First-principles data

compound & symmetry & case & functional & result \\
\hline
BaHI & P4/nmm & holes & r2SCAN + spin-orbit coupling & S (300 K, doping 1e+18 cm⁻³) 456 μV/K; S (300 K, doping 1e+19 cm⁻³) 262 μV/K; S (300 K, doping 1e+20 cm⁻³) 102 μV/K; S (300 K, doping 1e+21 cm⁻³) 54 μV/K \\
CaBe$_2$Te$_3$ & Cc & temperature: 300 & hybrid DFT (HSE06) & lattice thermal cond. κ$_{latt}$ ∥ c (T = 300 K, HSE06, Boltzmann eq.) 2.96 W/mK \\
SrPtN & P4/mmm & - & DFT (r2SCAN) & heat of formation -0.80 eV/atom \\
SnPbSi2 & R3m & - & DFT (r2SCAN) & average volume per atom 28.4 A^3/atom \\